r²SCAN+rVV10 with HSE06 band edges run on β-GeS₂, vacant Ge site, 4e site (0.34, 0.5, 0.7) (remark: further charges may be stable) finished: PL FWHM (300 K, hole capture, initial charge -2) = 0.32 eV
HSE06 hybrid DFT run on HfTiO₄ (P-1), Nb dopant on a Ti site (remark: further charges may be stable) finished: PL FWHM (300 K, hole capture, initial charge 0) = 0.67 eV
DD-RSH-CAM run on 3C-SiC, Mg dopant on a Si site (remark: further charges may be stable) finished: luminescence band width at 300 K for capture of an electron by the defect with charge 0 = 0.38 eV
r²SCAN with HSE06 band edges run on Ca₃MgO₄ (Cmmm), Li dopant on a Ca site, 2a (0, 0, 0) finished: luminescence band width at 300 K for capture of an electron by the defect with charge 0 = 0.63 eV
r²SCAN+rVV10 with HSE06 band edges run on Rb₂SrThS₄ (P2/m), antisite Rb on the Sr sublattice (remark: further charges may be stable) finished: luminescence band width at 300 K for capture of an electron by the defect with charge 0 = 0.45 eV
r²SCAN with HSE06 band edges run on Bi₇Ta₃O₁₈ (P1), F dopant on an O site, 1a (0.32, 0.47, 0.93) finished: PL FWHM (300 K, hole capture, initial charge 0) = 0.65 eV
r²SCAN with HSE06 band edges run on Ge(SO3)2 (P21/c), Al on Ge's site (remark: further charges may be stable) finished: luminescence band width at 300 K for capture of an electron by the defect with charge 0 = 0.96 eV
r²SCAN with HSE06 band edges run on ScAl₇N₈ (Cm), N self-interstitial finished: PL FWHM (300 K, hole capture, initial charge -1) = 0.67 eV
r²SCAN with HSE06 band edges run on Mg3TeO6 (R-3), Mn on Mg's site finished: PL FWHM (300 K, hole capture, initial charge 0) = 0.73 eV
r²SCAN with HSE06 band edges run on K2Zn(H2P2O7)2·2H2O (P-1), K vacancy (remark: further charges may be stable) finished: luminescence band width at 300 K for capture of an electron by the defect with charge 0 = 1.03 eV
r²SCAN with HSE06 band edges run on Ca₅Ge₃O₁₁ (P-1), Li dopant on a Ca site, atomic position 2i: 0.07, 0.45, 0.75 finished: luminescence band width at 300 K for capture of an electron by the defect with charge 0 = 0.70 eV
r²SCAN with HSE06 band edges run on Mg₂CdS₃ (Fdd2), vacant Cd site (remark: further charges may be stable) finished: luminescence band width at 300 K for capture of an electron by the defect with charge -1 = 0.45 eV
r²SCAN+rVV10 with HSE06 band edges run on ThNBr (P4/nmm), interstitial Th finished: luminescence band width at 300 K for capture of an electron by the defect with charge +4 = 0.40 eV
DD-RSH-CAM run on tetragonal AgGaS₂, vacant S site finished: PL FWHM (300 K, hole capture, initial charge -1) = 0.34 eV
r²SCAN with HSE06 band edges run on BaNdGaO₄ (P2₁2₁2₁), vacant Ga site (remark: further charges may be stable) finished: luminescence band width at 300 K for capture of an electron by the defect with charge -2 = 0.63 eV
r²SCAN with HSE06 band edges run on Mg2HfO4 (C2/m), F on O's site, site 4i at 0.16 0 0.32 (remark: further charges may be stable) finished: PL FWHM (300 K, hole capture, initial charge 0) = 0.71 eV